Crystal & Space group & System & Theory & Remark & Result \\
\hline
TiSi$_{3}$Ge$_{4}$ & #6 & - & PET-OMat-S (machine-learned potential) & - & lowest optical phonon at the zone centre (negative if imaginary) 55.84 cm⁻¹ \\
FeNbS$_{5}$ & #11 & at 600 K & r2SCAN+rVV10 & - & median speed (heat carriers along the worst direction) 1.4 km/s; median lifetime (heat carriers along the worst direction) 13 ps \\
CsKSnS3 & C2/m & - & r2SCAN+rVV10 & - & volume 32.4 Å³/atom \\
CdSc$_{2}$SnO$_{6}$ & #146 & - & DFT (PBEsol) & - & elastic constant C13 111.3 GPa; elastic constant C33 220.2 GPa; elastic constant C44 60.51 GPa; Poisson's ratio (Hill average) 0.331; longitudinal speed of sound in a polycrystal 6.675 km/s; transverse speed of sound in a polycrystal 3.353 km/s \\
ZnMnAlS$_{4}$ & #74 & - & r2SCAN + spin-orbit coupling & - & spin magnetisation 0.37 T \\
ordered Mg$_{0.25}$Zn$_{0.75}$S$_{0.5}$Te$_{0.25}$Se$_{0.25}$ & #6 & - & HSEsol & - & theoretical smallest direct gap 1.998 eV \\
HfRu$_{2}$Zn & #123 & - & DFT (r2SCAN) & - & site moments (Hf) -0.05 μB; site moments (Ru) 0.34 μB \\
Nb2MoZn & P4/mmm & -0.75% uniaxial strain along [110] & DFT (PBEsol) & - & lowest optical phonon at the zone centre (negative if imaginary) 137.7 cm⁻¹ \\
Pt$_{3}$Ag$_{4}$ & #12 & - & the Boltzmann equation for a metal (r2SCAN, scaled by Ziman's formula, with PBEsol's spin-orbit correction) & - & phonon-limited resistivity at 77 K by Ziman's formula in r2SCAN, with any correction for spin-orbit coupling 1.78 μΩ cm \\
Cs5AsP4S12 & P42/m & - & r2SCAN+rVV10 & - & elastic constant (C16) 0.0 GPa \\
wurtzite zinc oxide & - & diffusion of interstitial palladium, neutral & DFT (r2SCAN) & - & migration barrier (in all three dimensions) 0.87 eV \\
a-HfO (atomic ratio Hf:O = 33.3:66.7) & - & interstitial silver & hybrid DFT (HSE06) & this method missed its lab check; a learned potential made the glass; often inside a band & standard deviation over sites of the vertical level above valence band (charge +1 to +2) 0.09 eV \\
Ba$_{2}$HfTe$_{2}$S$_{2}$ & #139 & conduction-band electrons & HSE06 + spin-orbit coupling & - & Seebeck coefficient at 300 K (doping 1e+18 per cm³) -444 μV/K; Seebeck coefficient at 300 K (doping 1e+19 per cm³) -246 μV/K; Seebeck coefficient at 300 K (doping 1e+20 per cm³) -66 μV/K \\
Al$_{2}$TeSe$_{4}$ & #87 & -3% uniaxial strain along [110], other dimensions held & DD-RSH-CAM & - & theoretical band gap 2.31 eV \\
Ag$_{3}$Au$_{2}$Zn & #65 & - & DFT (r2SCAN) & - & nearest neighbours (Au–Zn) 2.76 Å; nearest neighbours (Ag–Ag) 2.81 Å \\
La2YPd4Ge3 & P-4m2 & - & DFT (r2SCAN) & - & resistivity times mean free path along worst axis 27.1 ×10⁻¹⁶ Ω m² \\